Simulation summary

[MACE-MPA-0 (machine-learned potential)] tetragonal Sr2SnNbO6 [P4/mmm, no. 123]: conventional cell volume = 138.5 Å³, number of formula units Z = 1, volume per atom = 13.85 Å³
[DFT (LDA)] rhombohedral KCa2Cd2As3 [R-3m, no. 166]: cell volume V (hexagonal axes, 24 atoms) = 650.9 Å³
[DFT-r2SCAN] monoclinic Ag3Co(CN)6 [C2/m, no. 12]: unit-cell volume (32 atoms) = 531.2 Å³
[DFT-r2SCAN] tetragonal LaMg3Si8 [P-4m2, no. 115]: volume of the unit cell = 240.2 Å³, number of atoms in the cell = 12, volume per atom = 20.02 Å³